r²SCAN gives Co1 Nb1 Rh1 (space group No. 63) a hull distance of 75 meV/atom, a cohesive energy (E$_{coh}$) of 5.77 eV/atom, a density of states at the Fermi level of 0.78 per eV per atom, a band-structure Sommerfeld coefficient γ$_{band}$ of 5.55 mJ/(mol K²) and a theoretical density of 10.13 g/cm3. r2SCAN+rVV10 gives Se2 Si1 (space group No. 14) a lattice vibrational entropy at 50 K of 15.9 J/(mol K), a lattice vibrational entropy at 100 K of 38.4 J/(mol K), a lattice vibrational entropy at 200 K of 73.2 J/(mol K), a lattice vibrational entropy at 298 K of 98.1 J/(mol K), a lattice vibrational entropy at 600 K of 147.0 J/(mol K) and a lattice vibrational entropy at 1000 K of 184.2 J/(mol K). As measured, Se2 Si1 (phase not stated) has a standard entropy of 94 J/(mol K) (298 K). r²SCAN predicts that Mn1 Rh1 (space group No. 65) has a hull distance of 39 meV/atom, a cohesive energy (E$_{coh}$) of 4.72 eV/atom, a density of states at the Fermi level of 0.69 per eV per atom, a band-structure Sommerfeld coefficient γ$_{band}$ of 3.26 mJ/(mol K²) and a theoretical density of 9.51 g/cm3. r²SCAN predicts that Fe1 Mo2 Ti8 (space group No. 12) has a hull distance of 109 meV/atom, a cohesive energy (E$_{coh}$) of 4.84 eV/atom, a density of states at the Fermi level of 0.92 per eV per atom, a band-structure Sommerfeld coefficient γ$_{band}$ of 23.9 mJ/(mol K²) and a theoretical density of 5.86 g/cm3. r²SCAN predicts that Cu5 La2 Pt5 (space group No. 47) has a hull distance of 2 meV/atom, a cohesive energy (E$_{coh}$) of 5.33 eV/atom, a density of states at the Fermi level of 0.41 per eV per atom, a band-structure Sommerfeld coefficient γ$_{band}$ of 11.6 mJ/(mol K²), a theoretical density of 12.84 g/cm3 and a SOC-corrected formation energy of -0.672 eV/atom. r²SCAN gives Ba3 In3 Rh1 (space group No. 12) a hull distance of 34 meV/atom, a cohesive energy (E$_{coh}$) of 3.19 eV/atom, a density of states at the Fermi level of 0.58 per eV per atom, a band-structure Sommerfeld coefficient γ$_{band}$ of 9.52 mJ/(mol K²) and a theoretical density of 5.89 g/cm3. r²SCAN gives Ir1 Mo2 Ta3 (space group No. 123) a hull distance of 60 meV/atom, a cohesive energy (E$_{coh}$) of 7.40 eV/atom, a density of states at the Fermi level of 0.67 per eV per atom, a band-structure Sommerfeld coefficient γ$_{band}$ of 9.42 mJ/(mol K²), a theoretical density of 15.55 g/cm3 and a SOC-corrected formation energy of -0.367 eV/atom. PBEsol+DMFT predicts that Au1 Ba2 N1 Rh1 (space group No. 123) has an electronic specific heat coefficient C$_{el}$/T of 4.280 mJ/(mol K²). r²SCAN gives Ga1 In2 Ti5 (space group No. 139) a hull distance of 35 meV/atom, a cohesive energy (E$_{coh}$) of 4.17 eV/atom, a density of states at the Fermi level of 0.77 per eV per atom, a band-structure Sommerfeld coefficient γ$_{band}$ of 14.48 mJ/(mol K²) and a theoretical density of 6.28 g/cm3. r²SCAN predicts that Co5 Nd1 P3 (space group No. 62) has a hull distance of 0.0 meV/atom, a density of states at the Fermi level of 0.25 per eV per atom, a band-structure Sommerfeld coefficient γ$_{band}$ of 5.22 mJ/(mol K²), a theoretical density of 7.87 g/cm3 and a total mag. moment w/o 4f contribution of 0.00 μB per formula unit. PBEsol+DMFT gives a Ni3 Rh1(111) slab (space group No. 221) (6.2 Å thick film) an electronic specific heat coefficient C$_{el}$/T of 55.24 mJ/(mol K²). r²SCAN gives Ca3NF3 (space group Pm-3m) a lowest ω$_{opt}$(Γ) (< 0 if imaginary) of 138.1 1/cm, an average linear CTE at room temperature of 11.47 ×10⁻⁶ K⁻¹, an overall Grueneisen parameter (T = 300 K) of 1.237, an isobaric heat capacity at room temperature of 154.00 J/(mol K) and an absolute entropy at 298.15 K of 167.16 J/(mol K). PET-MAD, by thermodynamic integration predicts that Ca2 Cu2 Ga1 (space group No. 71) has a T$_m$ (universal MLIP) of 798 K, a uMLIP-predicted latent heat of melting of 48.0 kJ/mol and a volume change on melting (universal potential) of 5.7 %. r²SCAN predicts that O2 S2 Sr1 Yb1 Zn2 (space group No. 156) has a hull distance of 104 meV/atom, a cohesive energy (E$_{coh}$) of 4.34 eV/atom, a density of states at the Fermi level of 0.23 per eV per atom, a band-structure Sommerfeld coefficient γ$_{band}$ of 4.40 mJ/(mol K²), a theoretical density of 5.58 g/cm3 and a SOC-corrected formation energy of -2.040 eV/atom. r²SCAN predicts that Pd1 Sc2 (space group No. 227) has a hull distance of 0.0 meV/atom, a cohesive energy (E$_{coh}$) of 4.71 eV/atom, a density of states at the Fermi level of 0.73 per eV per atom, a band-structure Sommerfeld coefficient γ$_{band}$ of 5.19 mJ/(mol K²) and a theoretical density of 5.41 g/cm3. r²SCAN gives Pd2PtAu2 (space group C2/m) a hull distance of 96 meV/atom, a cohesive energy (E$_{coh}$) of 4.14 eV/atom, a density of states at the Fermi level of 0.99 per eV per atom, a band-structure Sommerfeld coefficient γ$_{band}$ of 11.65 mJ/(mol K²), a theoretical density of 16.48 g/cm3 and a SOC-corrected formation energy of -0.003 eV/atom. r²SCAN predicts that Ge1 S5 Y7 (space group No. 63) has a hull distance of 20 meV/atom, a cohesive energy (E$_{coh}$) of 5.59 eV/atom, a density of states at the Fermi level of 0.48 per eV per atom, a band-structure Sommerfeld coefficient γ$_{band}$ of 14.7 mJ/(mol K²) and a theoretical density of 4.86 g/cm3. r²SCAN predicts that B18 C1 Sc1 Si4 (space group No. 12) has a lattice vibrational entropy at 50 K of 5 J/(mol K), a lattice vibrational entropy at 100 K of 26 J/(mol K), a lattice vibrational entropy at 200 K of 103 J/(mol K), a lattice vibrational entropy at 298 K of 199 J/(mol K), a lattice vibrational entropy at 600 K of 480 J/(mol K) and a lattice vibrational entropy at 1000 K of 749 J/(mol K). PBEsol+DMFT gives a La1 Rh2 Si2(100) slab (space group No. 139) (6.1 Å thick film) an electronic specific heat coefficient C$_{el}$/T of 8.890 mJ/(mol K²). r²SCAN gives O12 P3 Ta1 Zr1 (space group No. 161) a heat capacity at constant volume (50 K) of 48 J/(mol K), a heat capacity at constant volume (100 K) of 114 J/(mol K), a heat capacity at constant volume (200 K) of 212 J/(mol K), a heat capacity at constant volume (298 K) of 274 J/(mol K), a heat capacity at constant volume (600 K) of 364 J/(mol K) and a heat capacity at constant volume (1000 K) of 400 J/(mol K). r2SCAN, harmonic, at constant volume predicts that Li2 Tl1 (space group No. 63) has an isochoric heat capacity at 298 K from r2SCAN harmonic lattice dynamics of 68.1 J/(mol K). r²SCAN predicts that In11 La3 Pd1 (space group No. 123) has a hull distance of 1 meV/atom, a cohesive energy (E$_{coh}$) of 3.40 eV/atom, a density of states at the Fermi level of 0.44 per eV per atom, a band-structure Sommerfeld coefficient γ$_{band}$ of 15.6 mJ/(mol K²) and a theoretical density of 7.62 g/cm3. r²SCAN gives Sr3Mg2In7 (space group R-3m) a hull distance of 75 meV/atom, a cohesive energy (E$_{coh}$) of 2.56 eV/atom, a density of states at the Fermi level of 0.40 per eV per atom, a band-structure Sommerfeld coefficient γ$_{band}$ of 11.4 mJ/(mol K²) and a theoretical density of 5.53 g/cm3. r2SCAN+U predicts that Mn1 O24 P6 Ti4 (space group No. 148) has a heat capacity at constant volume (50 K) of 77 J/(mol K), a heat capacity at constant volume (100 K) of 217 J/(mol K), a heat capacity at constant volume (200 K) of 430 J/(mol K), a heat capacity at constant volume (298 K) of 564 J/(mol K), a heat capacity at constant volume (600 K) of 749 J/(mol K) and a heat capacity at constant volume (1000 K) of 822 J/(mol K). r²SCAN gives Ga4 In1 Pt3 Y2 (space group No. 115) a hull distance of 54 meV/atom, a cohesive energy (E$_{coh}$) of 4.81 eV/atom, a density of states at the Fermi level of 0.45 per eV per atom, a band-structure Sommerfeld coefficient γ$_{band}$ of 10.7 mJ/(mol K²), a theoretical density of 10.06 g/cm3 and a SOC-corrected formation energy of -0.900 eV/atom. PBEsol+DMFT predicts that Fe1 Pt1 Rh1 V1 (space group No. 47) (P = 6 GPa) has an electronic specific heat coefficient C$_{el}$/T of 17.836 mJ/(mol K²). r²SCAN predicts that BaSrO2 (space group R-3m) has a 300 K volume of 19.43 Å3/atom, a ρ(300 K) of 5.49 g/cm3, a static-lattice bulk modulus of 83 GPa, a bulk modulus of elasticity at 0 K of 81 GPa, a bulk modulus of elasticity at room temperature of 79 GPa and a constant-pressure heat capacity at room temperature of 94.0 J/(mol K). PBEsol+DMFT predicts that V3Fe (space group Pm-3n) has an electronic specific heat coefficient C$_{el}$/T of 11.232 mJ/(mol K²). r2SCAN+U predicts that Co1 F6 Mg1 Sr1 (space group No. 163) has a lattice vibrational entropy at 50 K of 18.0 J/(mol K), a lattice vibrational entropy at 100 K of 62.1 J/(mol K), a lattice vibrational entropy at 200 K of 151.2 J/(mol K), a lattice vibrational entropy at 298 K of 222.3 J/(mol K), a lattice vibrational entropy at 600 K of 366.3 J/(mol K) and a lattice vibrational entropy at 1000 K of 478.8 J/(mol K). r²SCAN predicts that Ca3WO6 (space group P21/c) has a heat capacity at constant volume (50 K) of 30 J/(mol K), a heat capacity at constant volume (100 K) of 84 J/(mol K), a heat capacity at constant volume (200 K) of 159 J/(mol K), a heat capacity at constant volume (298 K) of 196 J/(mol K), a heat capacity at constant volume (600 K) of 233 J/(mol K) and a heat capacity at constant volume (1000 K) of 243 J/(mol K). r2SCAN+rVV10 predicts that Ni1 Pt1 Te4 (space group No. 10) has a hull distance of 10 meV/atom, a cohesive energy (E$_{coh}$) of 3.83 eV/atom, a density of states at the Fermi level of 0.48 per eV per atom, a band-structure Sommerfeld coefficient γ$_{band}$ of 6.78 mJ/(mol K²), a theoretical density of 8.88 g/cm3 and a SOC-corrected formation energy of -0.313 eV/atom. r²SCAN predicts that As1 Pd1 Y1 (space group No. 194) has a hull distance of 21 meV/atom, a cohesive energy (E$_{coh}$) of 4.98 eV/atom, a density of states at the Fermi level of 0.26 per eV per atom, a band-structure Sommerfeld coefficient γ$_{band}$ of 1.83 mJ/(mol K²) and a theoretical density of 7.46 g/cm3.